Simulation summary

monoclinic CdMn4Se4Te [Cm] by TASK (remark: not the ground state) → magnetic moment 20.0 μB per formula unit
rhombohedral HoMgHO2 [R3m] by r²SCAN (remark: 4f moments left out) → magnetic moment per formula unit 0.00 μB
TbB12 [Fm-3m] by HSE06 (remark: doubtful: the run may have ended in a false, metastable or unconverged electronic or spin state; other calculations of this phase find no net moment) → net moment per formula unit 6.30 μB
tetragonal Fe2NiAlC [P4/mmm] by HSE06 (remark: another spin order may be lower) → total magnetic moment per formula unit 4.96 μB
trigonal AgLuTe2 [P3m1] by r²SCAN → total magnetic moment 0.00 μB/formula unit
cubic TlPb3S4 [Fm-3m] by r²SCAN → net moment 0.00 μB/formula unit
NpSe [Fm-3m] by PBEsol (remark: another spin order may be lower) → magnetic moment per formula unit 4.09 μB
monoclinic K8O4Br [C2/m] by r2SCAN+rVV10 → magnetic moment 1.00 μB per formula unit
VF3 [I41/a] by r2SCAN+U → total spin moment per formula unit 2.0 μB
cubic NbCu2 [Fd-3m] by r²SCAN (remark: another spin order may be lower) → total magnetic moment per formula unit 1.33 μB
rhombohedral Cs11Hg4Te4F11 [R3m] by rev-vdW-DF2 → total magnetic moment 0.00 μB/formula unit
tetragonal CdGeSe3 [I-42d] by r2SCAN+rVV10 → magnetic moment 0.00 μB per formula unit
triclinic SrCu(CO3)2 [P-1] by r2SCAN+U → magnetic moment 1.0 μB per formula unit
monoclinic lithium stannate [C2/m] by HSE06 → net moment per formula unit 0.00 μB
cubic ScCo3B [Pm-3m] by r²SCAN (remark: the magnetic order is undecided) → net magnetic moment 0.33 μB/formula unit
trigonal Ni2Au [P-3] by r²SCAN (remark: the magnetic order is undecided) → magnetic moment 1.5 μB per formula unit
tetragonal AgGa5Se8 [P-42m] by r2SCAN+rVV10 → magnetic moment 0.00 μB per formula unit
NaLi2Mn6O12 [P-3] by r²SCAN (remark: another spin order may be lower) → net magnetic moment per formula unit 21.0 μB
UIrSn [P-62m] by r²SCAN → total magnetic moment per formula unit 0.00 μB
monoclinic V2Mo2O11 [C2] by r2SCAN+U → net magnetic moment per formula unit 0.00 μB
orthorhombic SrPdAl [Cmcm] by r²SCAN → net magnetic moment 0.00 μB per formula unit
cubic LaPtSn [F-43m] by r²SCAN → magnetic moment 0.8 μB per formula unit
orthorhombic indium oxyiodide [Pmmn] by optB86b-vdW → total spin moment 0.00 μB per formula unit
trigonal Mg2(O2)Cl2 [P-3m1] by r2SCAN+rVV10 → total spin moment 0.00 μB/formula unit